Computed values

SnGeSi<sub>4</sub>N<sub>8</sub> (I-4, No. 82) was studied in BEEF-vdW, where its unit-cell volume equals 305.3 Å³ and its number of atoms in the cell equals 28.
D03-ordered triiron aluminide was studied in r2SCAN (remark: doubtful), where its volume of the conventional unit cell equals 194.1 Å³, its number of atoms in the cell equals 16 and its volume per atom equals 12.13 Å³.
Within PBE, Nb<sub>2</sub>As (P6<sub>3</sub>/mmc, No. 194) is found to have a unit cell volume (6 atoms) of 108.5 Å³ and a volume per atom of 18.09 Å³.
Within r2SCAN+rVV10, SnCsSe<sub>3</sub> (P-1, No. 2) is found to have a unit cell volume of 337.8 Å³ and a number of formula units Z of 2.
Within r2SCAN, strontium digallide (SrGa<sub>2</sub>) (P6/mmm, No. 191) is found to have a unit cell volume (3 atoms) of 77.01 Å³.
Within r2SCAN, InY<sub>6</sub>P<sub>2</sub>S<sub>3</sub> (C2/m, No. 12) is found to have a unit cell volume (24 atoms) of 557.5 Å³.
Within r2SCAN+rVV10, Rb4At3Br (Cmmm) is found to have a unit cell volume of 785.0 Å³, a number of atoms in the cell of 16 and a volume per atom of 49.06 Å³.
Within r2SCAN, Ca<sub>3</sub>SrF<sub>8</sub> (Pm-3m, No. 221) is found to have a volume of the conventional unit cell of 169.2 Å³ and a number of atoms in the cell of 12.
Np<sub>3</sub>MnLi<sub>3</sub>Se<sub>8</sub> (R-3m, No. 166) was studied in r2SCAN, where its cell volume V (hexagonal axes) equals 1109 Å³, its number of atoms in the cell equals 45 and its volume per atom equals 24.65 Å³.
Co<sub>6</sub>Hf<sub>4</sub>CdMg<sub>3</sub> (Pm, No. 6) was studied in PET-OMat-S (machine-learned potential), where its conventional cell volume (14 atoms) equals 229.4 Å³.
Sc<sub>3</sub>GaN<sub>4</sub> (Cm, No. 8) was studied in PBE, where its unit cell volume equals 210.6 Å³ and its number of formula units Z equals 2.
Within r2SCAN+rVV10, MgSrRb<sub>2</sub>Br<sub>6</sub> (P2<sub>1</sub>/c, No. 14) is found to have a volume of the unit cell (20 atoms) of 669.2 Å³.
Within PET-OMat-S (machine-learned potential), In<sub>5</sub>Pt<sub>2</sub>Zr (I4/mmm, No. 139) is found to have a conventional cell volume of 331.0 Å³ and a number of atoms in the cell of 16.
Fe<sub>5</sub>Sc<sub>2</sub>C<sub>4</sub> (Pbam, No. 55) was studied in PBE, where its cell volume V (Z = 2) equals 210.3 Å³.
Within SevenNet-l3i5 (machine-learned potential), cesium oxide (Cs<sub>2</sub>O) (R-3m, No. 166) is found to have a volume of the conventional unit cell (hexagonal axes) of 353.0 Å³ and a number of atoms in the cell of 9.
Within r2SCAN, TiNbRu4Al2 (Pmm2) is found to have a volume of the unit cell (Z = 1) of 116.5 Å³.
AgZr<sub>3</sub> (Pm-3m, No. 221) was studied in r2SCAN, where its cell volume equals 85.10 Å³, its number of formula units Z equals 1 and its volume per atom equals 21.28 Å³.
Within SG4, PdPtSc<sub>2</sub> (Fm-3m, No. 225) is found to have a unit cell volume of 278.4 Å³ and a number of formula units Z of 4.
Al<sub>5</sub>Cu<sub>4</sub>Ni (P3m1, No. 156) was studied in PBEsol, where its volume of the conventional unit cell (Z = 1) equals 132.5 Å³ and its volume per atom equals 13.25 Å³.
ZnCr<sub>2</sub>P<sub>2</sub>O<sub>8</sub> (C2/c, No. 15) was studied in r2SCAN+U, where its unit cell volume equals 1266 Å³ and its number of atoms in the cell equals 104.
Within HSE06, YZrZn2 (Amm2) is found to have a unit cell volume of 169.3 Å³ and a number of atoms in the cell of 8.
AgLuOSe (I4<sub>1</sub>md, No. 109) was studied in PBEsol, where its unit cell volume (Z = 4) equals 285.9 Å³.
Within r2SCAN+rVV10, Pb2Ti3O8 (C2/m) is found to have a volume of the unit cell (26 atoms) of 354.1 Å³.
Within r2SCAN, AlK<sub>5</sub>O<sub>4</sub> (Pbca, No. 61) is found to have a unit-cell volume (Z = 8) of 1480 Å³.
Within r2SCAN, Al<sub>3</sub>GaIrCa (Pmma, No. 51) is found to have a unit cell volume (Z = 2) of 221.0 Å³.
ulexite (NaCaB<sub>5</sub>O<sub>6</sub>(OH)<sub>6</sub>·5H<sub>2</sub>O) was studied in BEEF-vdW, where its unit-cell volume equals 730.4 Å³ and its number of atoms in the cell equals 80.
tantalum diselenide (TaSe<sub>2</sub>) (P-6m2, No. 187) was studied in r2SCAN+rVV10, where its volume of the conventional unit cell (Z = 4) equals 267.5 Å³ and its volume per atom equals 22.29 Å³.
Within LDA, Cd<sub>3</sub>MgS<sub>2</sub>Se<sub>2</sub> (R3m, No. 160) is found to have a unit cell volume (hexagonal axes) of 611.9 Å³ and a number of atoms in the cell of 24.
CdHg3Zn2Se6 (P3m1) was studied in SevenNet-l3i5 (machine-learned potential), where its cell volume equals 339.5 Å³, its number of formula units Z equals 1 and its volume per atom equals 28.29 Å³.
Within PET-OMAD-S (machine-learned potential), MoSi2-type CuHf<sub>2</sub> is found to have a volume of the conventional unit cell (6 atoms) of 109.0 Å³.
HfSTe (P-3m1, No. 164) was studied in rev-vdW-DF2, where its volume of the unit cell (6 atoms) equals 155.5 Å³.
Within r2SCAN+rVV10, SnIn<sub>2</sub>AuBa (I4mm, No. 107) is found to have a unit cell volume of 275.5 Å³, a number of formula units Z of 2 and a volume per atom of 27.55 Å³.